{"formula": "Ra₂GeTe₂Se₂", "sg": "P2₁/m", "xc": "r2SCAN+rVV10", "nearest-neighbour Ge–Se distance [Å]": 2.36, "nearest-neighbour Ge–Te distance [Å]": 2.58, "nearest-neighbour Ra–Se distance [Å]": 3.39}
{"formula": "BaMgAgSn₂", "sg": "I-4m2", "xc": "r2SCAN", "E_f [eV atom⁻¹]": -0.52}
{"formula": "KNaMgCl₄", "sg": "P2₁/m", "xc": "r2SCAN+rVV10 shifted to the HSE06 gap", "direct absorption edge (α = 1 μm⁻¹) [eV]": 6.42, "calculated absorption onset energy minus bandgap [eV]": 0.07, "direct absorption edge (α = 10 μm⁻¹) [eV]": 7.29, "direct-transition absorption coefficient α(589 nm) [per μm]": 0.00, "ideal solar cell efficiency η (thickness L = 0.5 μm, direct absorption) [%]": 0.0}
{"formula": "TaW₃Se₈", "sg": "P-6m2", "case": "+0.8% biaxial strain parallel to (0001)", "xc": "r2SCAN+rVV10", "lattice parameter a [Å]": 3.373, "c-axis length [Å]": 26.09, "crystal density [g/cm³]": 8.809, "mean nearest-neighbour (NN) spacing [Å]": 2.556, "shortest Se–neighbor distance in the first coordination shell [Å]": 2.548, "longest Se bond length in the first coordination shell [Å]": 2.578}
{"formula": "Sc₂InAl", "sg": "Pmmm", "xc": "r2SCAN", "Sc 3d PDOS per atom integrated over occupied states": 1.9, "mean energy of the filled scandium 3d states measured from the Fermi level [eV]": -1.53, "In 5s PDOS per atom integrated over occupied states": 1.1, "mean energy of the filled indium 5s states measured from the Fermi level [eV]": -6.07, "In 5p PDOS per atom integrated over occupied states": 2.5, "mean energy of the filled indium 5p states measured from the Fermi level [eV]": -2.61}
{"formula": "filled skutterudite LaRu4As12", "sg": "Im-3", "xc": "r2SCAN", "elastic tensor component C11 [GPa]": 258, "elastic tensor component C12 [GPa]": 75.8, "elastic tensor component C44 [GPa]": 76.5}
{"formula": "NaAc₄Co₃O₁₂", "sg": "Im-3", "xc": "r2SCAN+U", "Co spin moment magnitude (with SOC) [Bohr magnetons]": 1.46, "net spin moment with SOC [μB per formula unit]": 4.24}
{"formula": "TaMo₂", "sg": "P4/mmm", "xc": "r2SCAN", "Mo–Mo nearest-neighbor distance [Å]": 2.74, "nearest-neighbour Ta–Mo distance [Å]": 2.77}
{"formula": "Sc5Ga2Sn2", "sg": "Cmce", "xc": "r2SCAN", "Sc 3d PDOS at EF (states/eV/Sc atom)": 0.60, "Ga 4s PDOS at EF (states/eV/Ga atom)": 0.010, "Ga 4p PDOS at EF (states/eV/Ga atom)": 0.21, "Sn 5s PDOS at EF (states/eV/Sn atom)": 0.013, "Sn 5p PDOS at EF (states/eV/Sn atom)": 0.46}
{"formula": "Hf₂Ta₂NbC₅", "sg": "I4/mmm", "case": "(001) facet, slab thickness = 11.2 Å", "xc": "PBEsol", "remark": "doubtful", "work function φ [eV]": 3.58}
{"formula": "Mo₄CoSi", "sg": "I422", "xc": "LAK", "density of states within about 0.2 eV of the Fermi energy [states/eV per atom]": 0.925}
{"formula": "film of PdCu₃ on 4H-SiC(000-1)", "xc": "r2SCAN", "interfacial energy γ [J/m^2]": 1.16}
{"formula": "Ag₂Li₂TiS₄", "sg": "Aem2", "xc": "MS-B86bl", "remark": "doubtful: it includes the strain energy of another functional's geometry", "total energy with respect to the I-42m-ordered phase [meV atom⁻¹]": -27.94}
{"formula": "CoCu2Al3", "sg": "P-3m1", "xc": "MACE-MPA-0 (machine-learned potential)", "K0 [GPa]": 152}
{"formula": "Mn2SiB2", "sg": "Cmmm", "xc": "r2SCAN", "zz component of the Mn electric-field-gradient tensor in its principal axis system [×10²¹ V/m²]": 2.96, "EFG asymmetry parameter η at the Mn site": 0.30, "Mn NQCC (absolute value) [MHz]": 23.6, "frequency of the uppermost Mn NQR line [MHz]": 6.97, "zz component of the Si electric-field-gradient tensor in its principal axis system [×10²¹ V/m²]": -1.65, "EFG asymmetry parameter η at the Si site": 0.21}
{"formula": "Ca₃Cu₃(AsO₄)₄", "sg": "P2₁/c", "xc": "HSE06", "calculated energy band gap [eV]": 4.02}
{"formula": "Ag16Sn7OsSe16S8", "sg": "Pm", "xc": "r2SCAN+rVV10", "cell volume per atom [Å³/atom]": 25.7}
{"formula": "Bi₄VTe₇", "sg": "P-3m1", "xc": "r2SCAN+rVV10", "shear elastic modulus [GPa]": 19.7, "Young's modulus [GPa]": 48.9, "Poisson's ratio (μ)": 0.24, "crystal density [g/cm³]": 7.46, "bulk modulus under hydrostatic loading [GPa]": 29.6, "elastic anisotropy (universal index)": 1.4}
{"formula": "FrZnCrF6", "sg": "Imma", "xc": "HSE06", "largest absolute integrated magnetization in any Cr atomic sphere [Bohr magnetons]": 2.42}
{"formula": "CsTlCoI4", "sg": "P21/m", "xc": "r2SCAN+U+rVV10", "calculated minimum vertical gap between the valence and conduction bands [eV]": 2.43, "calculated SOC-corrected band gap [eV]": 2.25}
{"formula": "SrTiO₃", "sg": "R-3c", "case": "europium on the strontium site (EuSr)", "xc": "r2SCAN with HSE06 band edges", "remark": "By its imaginary polar vibration the perfect crystal would distort at 0 K, and these numbers are for the undistorted form", "number of unpaired electrons in the +1 charge state": 6, "number of unpaired electrons in the 0 charge state": 7}
{"formula": "Ba₂FeGe₂O₇", "sg": "P-42₁m", "xc": "r2SCAN+U shifted to the HSE06 gap", "calculated absorption onset energy minus bandgap [eV]": 1.41, "direct absorption edge (α = 10 μm⁻¹) [eV]": 5.80, "direct-transition absorption coefficient α(589 nm) [per μm]": 0.00, "ideal solar cell efficiency η (thickness L = 0.5 μm, direct absorption) [%]": 2.3}
{"formula": "OsPt₂", "sg": "P-3m1", "xc": "r2SCAN", "cell volume per atom [Å³/atom]": 14.8}
{"formula": "MgGa₂SiO₆", "sg": "I4/m", "xc": "PBEsol", "frequency of the lowest Γ-point optical mode (negative values denote imaginary frequencies) [1/cm]": -342.4}
{"formula": "Ba₂La₂Mg₂TiWO₁₂", "sg": "P-3m1", "xc": "r2SCAN", "average Ba Bader charge [e]": 1.59, "average La Bader charge [e]": 2.18, "average Mg Bader charge [e]": 1.76, "average Ti Bader charge [e]": 2.33, "average W Bader charge [e]": 3.11, "average O Bader charge [e]": -1.37}
{"formula": "eta2-CuAl", "xc": "r2SCAN", "remark": "metallic, and in good metals electrons carry most of the heat", "Wiedemann–Franz estimate of κe at T = 300 K [W/(m·K)]": 150, "bulk/shear modulus ratio": 1.61, "compressional wave velocity [km s⁻¹]": 6.50, "S-wave velocity VS [km s⁻¹]": 3.79, "average speed of sound [km s⁻¹]": 4.20, "Debye characteristic temperature [K]": 523, "amorphous limit of the lattice thermal conductivity [W/(m·K)]": 1.4}
{"formula": "LiNaTa2Se6", "sg": "Amm2", "xc": "r2SCAN", "conduction-band effective mass [mₑ]": 0.78}
{"formula": "Hf3TiRu4", "sg": "Pmmm", "xc": "r2SCAN", "L*": 78, "CIELAB a*": 1, "b* value": 2, "chroma (C*ab)": 2}
{"formula": "Bi₁₂SnO₂₀", "sg": "I23", "case": "hole transport", "xc": "r2SCAN + spin-orbit coupling", "Seebeck coefficient S at T = 900 K and doping concentration 1e+18 cm⁻³ [μV/K]": 766, "Seebeck coefficient S at T = 900 K and doping concentration 1e+19 cm⁻³ [μV/K]": 568, "Seebeck coefficient S at T = 900 K and doping concentration 1e+20 cm⁻³ [μV/K]": 370, "Seebeck coefficient S at T = 900 K and doping concentration 1e+21 cm⁻³ [μV/K]": 181}
{"formula": "α-quartz SiO₂", "case": "interstitial germanium (Geᵢ) diffusion, q = +2", "xc": "RPA+ on HSE06's orbitals", "remark": "this method missed its lab check", "migration energy along the [0 0 1] direction [eV]": 0.15}
{"formula": "Ti3Pd", "sg": "Pm-3n", "xc": "PBEsol", "cell volume per atom [Å³/atom]": 15.6}
{"formula": "MnPd₄Ag", "sg": "Pmmm", "xc": "r2SCAN", "Mn 3d PDOS at EF (states/eV/Mn atom)": 0.099, "Pd 4d PDOS at EF (states/eV/Pd atom)": 0.41, "Ag 4d PDOS at EF (states/eV/Ag atom)": 0.053}